First-principles data

Calculations on BaHo2NiO5 (space group Immm, #71) with r2SCAN+U yield a me* (DOS) of 0.76 m_e, an effective density of states for electrons at room temperature of 1.7e+19 per cm³, a spacing of the two lowest conduction bands in the spin channel of the CBM of 0.73 eV, an effective mass of a hole (m*h) of 1.6 m_e, a hole DOS mass mdh of 2.5 m_e and a NV (300 K) of 1e+20 per cm³.

Calculations on elpasolite Cs2KGaF6 with r2SCAN yield a me* (DOS) of 0.48 m_e, an effective density of states for electrons at room temperature of 8.4e+18 per cm³, a ΔE to next CB of 1.53 eV, an effective mass of a hole (m*h) of 23 m_e, a hole DOS mass mdh of 41 m_e and a NV (300 K) of 6.7e+21 per cm³.

Calculations on KF2 (space group C2) with r2SCAN yield a me* (DOS) of 22 m_e, an effective density of states for electrons at room temperature of 2.5e+21 per cm³, a spacing of the two lowest conduction bands in the spin channel of the CBM of 0.00 eV, an energy offset to the CBM of the other spin channel of 0.06 eV, an effective mass of a hole (m*h) of 16 m_e and a hole DOS mass mdh of 13 m_e.

With r2SCAN+rVV10, we obtain for C16H12ClNO3 (space group P-1, #2) a me* (DOS) of 9.5 m_e, an effective density of states for electrons at room temperature of 7.3e+20 per cm³, a ΔE to next CB of 0.04 eV, an effective mass of a hole (m*h) of 22 m_e, a hole DOS mass mdh of 11 m_e and a NV (300 K) of 8.8e+20 per cm³.

Calculations on BaAuF4 (space group I4/mcm, #140) with r2SCAN yield a me* (DOS) of 17 m_e, an effective density of states for electrons at room temperature of 1.8e+21 per cm³, a spacing of the two lowest conduction bands in the spin channel of the CBM of 0.00 eV, an effective mass of a hole (m*h) of 23 m_e, a hole DOS mass mdh of 18 m_e and a NV (300 K) of 1.9e+21 per cm³.

With r2SCAN, we obtain for Nd3Tb(PO4)4 (space group Cm) a me* (DOS) of 5.9 m_e, an effective density of states for electrons at room temperature of 3.6e+20 per cm³, a ΔE to next CB of 0.14 eV, an effective mass of a hole (m*h) of 3.8 m_e, a hole DOS mass mdh of 4.9 m_e and a NV (300 K) of 2.7e+20 per cm³.

Calculations on AgSCl (space group Cm) with r2SCAN+rVV10 yield a me* (DOS) of 2.9 m_e, an effective density of states for electrons at room temperature of 1.3e+20 per cm³, a ΔE to next CB of 3.41 eV, an effective mass of a hole (m*h) of 1.8 m_e, a hole DOS mass mdh of 2.1 m_e and a NV (300 K) of 7.7e+19 per cm³.

Calculations on Cs2HfCl2F4 (space group C2/m, #12) with r2SCAN+rVV10 yield a me* (DOS) of 4.3 m_e, an effective density of states for electrons at room temperature of 2.2e+20 per cm³, a ΔE to next CB of 0.00 eV, an effective mass of a hole (m*h) of 3.7 m_e, a hole DOS mass mdh of 7.7 m_e and a NV (300 K) of 5.4e+20 per cm³.

Calculations on Cs2Cu3ZrF12 (space group P2_1/m, #11) with r2SCAN yield a me* (DOS) of 5.3 m_e, an effective density of states for electrons at room temperature of 3.1e+20 per cm³, a spacing of the two lowest conduction bands in the spin channel of the CBM of 0.29 eV, an energy offset to the CBM of the other spin channel of 0.53 eV, a hole DOS mass mdh of 11 m_e and a NV (300 K) of 9.3e+20 per cm³.

Calculations on C22H42Cl4N4Pd (space group C2/m, #12) with r2SCAN+rVV10 yield a me* (DOS) of 19 m_e, an effective density of states for electrons at room temperature of 2e+21 per cm³, a ΔE to next CB of 1.82 eV, a hole DOS mass mdh of 27 m_e, a NV (300 K) of 3.5e+21 per cm³ and a valence-band separation Ev1 − Ev2 of 0.00 eV.

With r2SCAN, we obtain for Sr4BiO(PO4)3 (space group P21/m) a me* (DOS) of 3.0 m_e, an effective density of states for electrons at room temperature of 1.3e+20 per cm³, a ΔE to next CB of 0.11 eV, an effective mass of a hole (m*h) of 2.0 m_e, a hole DOS mass mdh of 3.7 m_e and a NV (300 K) of 1.8e+20 per cm³.

With r2SCAN+rVV10, we obtain for Rb5SmO4 (space group Pmmn, #59) a me* (DOS) of 0.46 m_e, an effective density of states for electrons at room temperature of 7.9e+18 per cm³, a ΔE to next CB of 1.49 eV, an effective mass of a hole (m*h) of 3.8 m_e, a hole DOS mass mdh of 3.7 m_e and a NV (300 K) of 1.8e+20 per cm³.

Calculations on TmHO (space group F-43m) with r2SCAN yield a me* (DOS) of 2.3 m_e, an effective density of states for electrons at room temperature of 8.7e+19 per cm³, a ΔE to next CB of 3.02 eV, an effective mass of a hole (m*h) of 1.5 m_e, a hole DOS mass mdh of 6.9 m_e and a NV (300 K) of 4.6e+20 per cm³.

With r2SCAN+rVV10, we obtain for K2PaU2Se6 (space group C2/m, #12) a me* (DOS) of 0.91 m_e, an effective density of states for electrons at room temperature of 2.2e+19 per cm³, a spacing of the two lowest conduction bands in the spin channel of the CBM of 0.11 eV, an energy offset to the CBM of the other spin channel of 0.47 eV, an effective mass of a hole (m*h) of 5.4 m_e and a hole DOS mass mdh of 11 m_e.

With r2SCAN+rVV10, we obtain for MgH10As4O16 (space group P-1) a me* (DOS) of 0.50 m_e, an effective density of states for electrons at room temperature of 9e+18 per cm³, a ΔE to next CB of 1.69 eV, an effective mass of a hole (m*h) of 9.2 m_e, a hole DOS mass mdh of 9.1 m_e and a NV (300 K) of 6.9e+20 per cm³.

With r2SCAN, we obtain for Y5As2O10Br (space group C2/m, #12) a me* (DOS) of 1.7 m_e, an effective density of states for electrons at room temperature of 5.4e+19 per cm³, a ΔE to next CB of 0.27 eV, an effective mass of a hole (m*h) of 5.4 m_e, a hole DOS mass mdh of 12 m_e and a NV (300 K) of 1e+21 per cm³.